DFT results

| Formula | Symmetry | System | Method | Result |
|---|---|---|---|---|
| rhombohedral Y$_{10}$CP | No. 166 | 1 + 1 superlattice | N12 | average DOS within approximately ±0.4 eV of the Fermi level 1.319 states/eV per atom |
| HfRuGe | Ima2 | - | r2SCAN | average DOS within approximately ±0.4 eV of the Fermi level 0.344 states/eV per atom; total-energy difference E − E_P-62m -15.76 meV/atom |